Computed values

tetragonal sodium copper oxide (NaCuO) in I4/mmm
functional: DFT-r2SCAN
shear modulus: 24.6 GPa
Young's modulus E: 63.8 GPa
Poisson's ratio: 0.30
ρ: 3.82 g cm⁻³
hydrostatic bulk modulus: 51.9 GPa
universal anisotropic index: 0.83

rhombohedral intermetallic Hf3Nb3Sn2 in R32
functional: DFT-r2SCAN
remark: metallic, and in good metals electrons carry most of the heat
Pugh's ratio B/G: 7.04
P-wave velocity VP: 3.86 km s⁻¹
transverse wave speed cT: 1.33 km s⁻¹
average sound velocity: 1.52 km s⁻¹
Debye temp.: 166 K
glass limit of κ_lat: 0.49 W m⁻¹ K⁻¹

cubic Ag3SeO4F in P-43m
functional: DFT-r2SCAN
compression modulus: 71 GPa

orthorhombic strontium magnesium silicide (SrMg5Si3) in Cmcm
functional: DFT-r2SCAN
nearest-neighbour Mg–Si distance: 2.65 Å
nearest-neighbour Sr–Si distance: 3.34 Å